Simulation summary

| formula | space group | system | theory | free-to-bound emission linewidth at room temperature (hole capture in charge state 0) [eV] |
|---|---|---|---|---|
| Ba3(AsO4)2 | R-3m | Mo on As's site | r²SCAN with HSE06 band edges | 0.82 |